First-principles data

According to DFT-r2SCAN, cesium phosphate (space group No. 62) has a bulk modulus of 32 GPa. At the DFT-r2SCAN level, YGdH2O2 (space group No. 129) shows a bulk modulus of 124 GPa. At the DFT-r2SCAN level, Ti6ZnIn (space group Pm-3) shows a bulk modulus of 108 GPa. At the r²SCAN+rVV10 level, PtSrGe (space group No. 198) shows a bulk modulus of 81 GPa.